First-principles data

Crystal  Symmetry  Theory  Remark  Result
Hg3ZnTe4  Pm  DFT-PBEsol  -  cell volume V 262.0 Å³; number of atoms in the cell 8
CuYGe  P6_3mc  DFT-r2SCAN  doubtful  cell volume V (Z = 2) 114.7 Å³; volume per atom 19.12 Å³
Cu2CdSiS4  Pmn2_1  vdW-DF-cx  -  cell volume V (16 atoms) 302.4 Å³; volume per atom 18.90 Å³
LaCrAs2  R-3m  DFT-r2SCAN  -  unit cell volume (hexagonal axes, 12 atoms) 266.8 Å³
Hf2SnVSe8  P3m1  rVV10  -  volume of the conventional unit cell (Z = 1) 299.3 Å³
NbMoN2  R-3m  DFT-PBEsol  -  volume of the unit cell (hexagonal axes) 122.3 Å³; number of atoms in the cell 12; volume per atom 10.19 Å³
VCr3W2  Amm2  DFT-PBEsol  -  volume of the unit cell 155.7 Å³; number of atoms in the cell 12; volume per atom 12.98 Å³
Ag8Hg3Sn4NbSe16  P1  r²SCAN+rVV10  -  unit cell volume (32 atoms) 868.2 Å³
In2BiS4  Imma  DFT-r2SCAN  -  unit cell volume (28 atoms) 728.0 Å³; volume per atom 26.00 Å³
SrSnS3  Pm-3m  TM  -  volume of the unit cell (Z = 1) 123.5 Å³
InGa3PAs3  P1  DFT-r2SCAN  -  unit cell volume 187.7 Å³; number of formula units Z 1
Zn2Mn2N  Cmmm  DFT-PBE  -  cell volume 132.1 Å³; number of atoms in the cell 10
NaCl-type aluminum arsenide  -  PET-OMat-S (machine-learned potential)  -  unit-cell volume 149.6 Å³; number of formula units Z 4; volume per atom 18.70 Å³
La6TiVO12  P-62m  WC  -  volume of the conventional unit cell 401.7 Å³; number of atoms in the cell 20
BaSrRhH5  Imm2  DFT-HSE06  -  unit cell volume 239.6 Å³; number of formula units Z 2; volume per atom 14.98 Å³
Ga4Al  P4/mmm  DFT-r2SCAN  -  volume of the unit cell 95.60 Å³; number of atoms in the cell 5; volume per atom 19.12 Å³
cubic calcium zirconate  Pm-3m  B3LYP  -  conventional cell volume (5 atoms) 70.55 Å³
CaV2O5  Pmmn  r²SCAN+U  -  conventional cell volume (Z = 2) 200.0 Å³; volume per atom 12.50 Å³
KYTe2  R3m  DFT-PBEsol  -  cell volume V (hexagonal axes, Z = 3) 412.9 Å³
CaCu5-type YCu5  -  PET-OMat-S (machine-learned potential)  -  unit cell volume (Z = 1) 89.32 Å³
InAlSe2  Cm  MACE-MPA-0+D3(BJ) (machine-learned potential)  doubtful: it relaxed to a cell whose proportions differ from the given one's by over 8%  cell volume V 601.3 Å³; number of formula units Z 6
NiSnSb  Pmn2_1  DFT-PBEsol  -  unit cell volume (Z = 2) 121.7 Å³; volume per atom 20.28 Å³
CoPtNi2  Pmm2  DFT-PBE  -  volume of the unit cell (4 atoms) 49.41 Å³
hexagonal FeInO3  P63/mmc  DFT-r2SCAN  -  unit cell volume 117.4 Å³; number of atoms in the cell 10